## Cd₃SSe₆Zn₄ (Cm)
Stillinger-Weber (force field) results
lowest optical phonon at the zone centre (negative if imaginary): 62.19 cm⁻¹